r2SCAN predicts that an amorphous SiO<sub>2</sub>/HfO<sub>2</sub> stack with an oxide layer whose cations are 75% lanthanum and 25% cesium (remark: a learned potential made the glass) has a ΔV<sub>th</sub> of -0.887 V, a thickness added by the inserted layer of 3.19 Å and an energy relative to the crystalline oxide, normalised per cation of -0.824 eV.